First-principles data

SevenNet-0+D3(BJ) (machine-learned potential) gives LiAl2NbO6 (R3) a softest optical mode frequency at q = 0 (negative if unstable) of 208.3 cm-1. r2SCAN meta-GGA predicts that Fᵢ diffusion in ordered crystalline InGaZnO₄ (q=-1) has a [0 1 0] migration barrier of 0.99 eV, an Em in the (0 0 1) plane (upper bound) of 1.22 eV and an upper limit of the migration energy for three-dimensional diffusion of 2.54 eV.